According to r²SCAN, Cs2Cu(SeO3)2 (C2/m) has a mean electron mass of 16.00 m_e.
At the r²SCAN level, the manganese aluminum silicide MnAlSi (I4mm, tetragonal) (temperature: 600 K) shows a cubic forces at classical thermal displacements percent of harmonic of 16, a four phonon percent of heat carrying phonons scattering of 11 and a tunnelling percent of conductivity of 1.
At the r²SCAN level, the (100) surface of yttrium gold antimonide Y<sub>3</sub>Au<sub>3</sub>Sb<sub>4</sub> (I-43d, cubic) (terminated by 2 Sb over Y<sub>2</sub>Au<sub>2</sub>, from the bulk band edges) shows a surface ionization energy of 4.7 eV.
According to HSE, Ce3ZrO7 (Cmcm) has a sizes of the largest moments within atomic spheres (Ce) of 0.94 μB.
According to r²SCAN, B19 TiPt (Pmma) has a resistivity times mean free path along worst axis of 18.4 ×10⁻¹⁶ Ω m².
According to r²SCAN, RbGaPH (P3m1, trigonal) has an electron density of states mass of 0.20 m_e, an effective density of conduction states at 300 K of 2.3e+18 per cm³, a distance to the next conduction band of 1.43 eV, a hole mass of 0.76 m_e, a hole density of states mass of 1.6 m_e and an effective density of valence states at 300 K of 4.9e+19 per cm³.
According to OFR2, intermetallic Hf<sub>2</sub>Ga (I4/mcm, tetragonal) has an energy of formation of -0.4 eV/atom.
According to r²SCAN, monoclinic libethenite (Cu<sub>2</sub>(PO<sub>4</sub>)(OH)) (temperature: 300 K) has a lattice thermal conductivity of 1.2 W/(m K), an isotopically pure lattice thermal conductivity of 1.2 W/(m K), a lattice thermal conductivity in 100 nm grains of 1.1 W/(m K), a lattice thermal diffusivity of 0.49 mm²/s and an isochoric heat capacity of 2.44 MJ/(m³ K).
According to r2SCAN+U, the lithium manganese tin chloride Li<sub>2</sub>MnSnCl<sub>6</sub> (R3, rhombohedral) has a field gradient Vzz (Mn) of 0.193 ×10²¹ V/m², a field gradient's asymmetry (Mn) of 0.00, a quadrupole coupling size (Mn) of 1.54 MHz, a highest NQR line (Mn) of 0.463 MHz, a field gradient Vzz (Sn) of 1.42 ×10²¹ V/m² and a field gradient's asymmetry (Sn) of 0.02.
According to r²SCAN, intermetallic Ca<sub>2</sub>Rh<sub>2</sub>In<sub>3</sub>Sn (Cm, monoclinic) has a states at Fermi level with spin-orbit coupling of 0.48 per eV per atom.
According to r²SCAN, TaAsO4 (P-1) has a mean Bader charge (Ta) of 3.04 e, a mean Bader charge (As) of 1.86 e and a mean Bader charge (O) of -1.22 e.
At the r²SCAN level, RbBe2F5 (C2) shows an electron Frohlich coupling of 4.94, an electron polaron binding of 225 meV, an electron polaron mass of 2.2 m_e and a mean longitudinal polar phonon of 42 meV.
At the PET-OMat-S+D3(BJ) (machine-learned potential) level, BeMg3SeTeS2 (Cm) (+1.6% uniaxial strain along [010], other dimensions held) shows an energy relative to the unstrained cell of 1.571 meV/atom and a uniaxial stress, positive in tension of 1.336 GPa.
At the HSE level, the potassium thallium silver fluoride KTlAgF<sub>6</sub> (C2, monoclinic) shows a calculated band gap of 3.0 eV.
At the HSE level, Ho<sub>Ba</sub> in barium zirconium nitride BaZrN<sub>2</sub> (P4/nmm, tetragonal) (remark: 4f levels left out) shows a transition level above valence band (+1/0) of 2.07 eV and a transition level below conduction band (+1/0) of 0.00 eV.
According to r2SCAN with HSE06 band edges, a film of Mo on Ga<sub>2</sub>AsP (110) (remark: this method failed a lab check: a barrier's change between two contacts on one III–V crystal; this method failed a lab check: a barrier's change between two nitrides or other such compounds on Si or Ge) has an electron barrier of 0.877 eV and a hole barrier of 0.931 eV.